Calculated properties

Crystal	Symmetry	Method	Mean ε2 over 800–2500 nm (interband only, no Drude term)
CaScGe2	Amm2	DFT-r2SCAN	17